## triclinic zinc hexafluoroantimonate(011) slab in #2, terminated by F over F and F
r²SCAN+rVV10 results
calculated Eg,surf: 4.38 eV

## tetragonal dimolybdenum nitride
AM05 results
spin magnetic moment of Mo: 0.00 Bohr magnetons

## monoclinic Ni2 O8 Si2 Ti1 in #7
r²SCAN+U results
heat of formation: -2.52 eV atom⁻¹

## B19 MoIr in Pmma
r2SCAN meta-GGA results
heat of formation: -0.34 eV atom⁻¹

## orthorhombic S5 Se1 Zn6 in #21, neutral S vacancy (VS) (site 2 of 3), 24-atom cell, from the pure elements
DFT (PBEsol) results
defect formation energy: 3.73 eV

## NbCo2Zn in Fm-3m, +2.4% biaxial strain in the (001) plane
N12 results
remark: without LO-TO splitting
highest phonon wavenumber at q = 0 (without LO–TO splitting): 244 cm⁻¹

## Pt3P2 in C2/c
r2SCAN meta-GGA results
unscreened Drude ħω_p: 3.28 eV
minimum principal-axis bare plasma energy ħω_p,min: 3.01 eV
lowest plasmon energy: 19.92 eV
solar absorptance of an opaque sample: 42 %
visible light transmittance of a 10 nm film: 20 %
width of the hyperbolic region: 0.00 eV

## rhombohedral Ga7 Te10 in #155, temperature: 300
r²SCAN+rVV10 results
r2SCAN BTE lattice thermal conductivity along c at room temperature: 1.57 W/(m K)

## 3R-tungsten(IV) sulfide, at 300 K
r²SCAN+rVV10 results
median phonon MFP for thermal transport: 330 nm
median velocity of the phonons responsible for heat conduction: 3.0 km/s
median relaxation time τ of the heat carriers: 67 ps

## trigonal Br1 Cl1 V1 in #156
HSE06 hybrid DFT results
highest V on-site moment magnitude within atom-centered spheres: 2.50 Bohr magnetons

## tetragonal Fe1 Mg1 Rh14 in #123
r2SCAN meta-GGA results
logarithmic volume derivative of the magnetic moment: 0.74
hydrostatic bulk modulus: 246 GPa

## amorphous Hf-doped In2O3 (8 cation % Hf)
r²SCAN+rVV10 results
remark: a learned potential made the glass
optical relative permittivity ε_opt: 4.48
εs: 16.8

## tetragonal Ag1 In1 La1 Sr1 in #99
PET-MAD-S 1.6 (machine-learned potential) results
lowest zone-center optical phonon frequency (negative if imaginary): 70.76 cm⁻¹

## CaCuRhF6 in P42nm
r²SCAN + spin-orbit coupling results
valence-band spin splitting Δv: 8 meV
spin-splitting parameter α of the valence band: 0.07 eV Å
spin-splitting energy ΔE (CB): 0.00 meV

## MgZnAl in Imma
r²SCAN+SOC results
density of states N(E) averaged over approximately EF ± 0.2 eV: 0.355 states/eV per atom

## tetragonal Ge2 Ni1 Ti1 in #129
HSE03 results
density of states N(E) averaged over approximately EF ± 0.2 eV: 0.558 states/eV per atom

## Ta2PdSe6 in C2/m
r²SCAN+rVV10 results
DOS at the Fermi level: 0.14 per eV per atom

## ilmenite-type magnesium metasilicate, O vacancy (VO)
r²SCAN with HSE06 band edges results
number of unpaired electrons in the +2 charge state: 0.00
number of unpaired electrons in the +1 charge state: 1
number of unpaired electrons in the 0 charge state: 0.00
number of unpaired electrons in the -1 charge state: 1
number of unpaired electrons in the -2 charge state: 0.00

## orthorhombic In1 Pd5 Sc6 in #71
r2SCAN meta-GGA results
electric field gradient (EFG) Vzz at indium nuclei: -2.38 ×10²¹ V/m²
In quadrupolar asymmetry parameter ηQ: 0.08
magnitude of the In quadrupole coupling constant: 44.4 MHz
highest nuclear quadrupole resonance frequency of indium: 7.39 MHz

## beta-trisilicon tetranitride in #176, vacancy–C defect pair (VSi–CSi)
r2SCAN meta-GGA results
remark: C_Si–v_Si(-4) may not be converged; C_Si–v_Si can rearrange into a lower defect
metastable E(4−/3−) - E_VBM: 2.72 eV

## tetragonal Au4 Ca1 Mg2 in #139
PBEsol + spin-orbit coupling results
plasma energy ħω_p: 5.1 eV
r.m.s. band velocity at the Fermi level: 0.78 ×10⁶ m/s
logarithmic average phonon frequency ω_log: 9.8 meV
Allen–Dynes root-mean-square phonon frequency ω2: 15 meV
λ⟨(ħω)²⟩: 52 meV²
phonon energy at which the cumulative electron-phonon coupling λ(ω) reaches half its total: 8.3 meV

## triclinic Cl10 P1 Ta1 in #2
r²SCAN+rVV10 results
electron effective mass at 14° from the b axis: 1.1 m_e
me* (25° from a*): 2.2 m_e
me* at 19° from the ab-plane normal: 5.5 m_e

## orthorhombic Bi1 Pd5 Sc6 in #71
r2SCAN meta-GGA results
ε′(633 nm): -1.8
absorptive part ε2 of the complex permittivity for 633 nm light: 7.6

## triclinic Fe1 O6 Sb2 Sc1 in #1
r²SCAN+U+rVV10 results
site magnetic moment (max.): 3.92 Bohr magnetons
μ0M: 0.14 T
energy by which FM order is favored over the best competing order: -116 meV per magnetic atom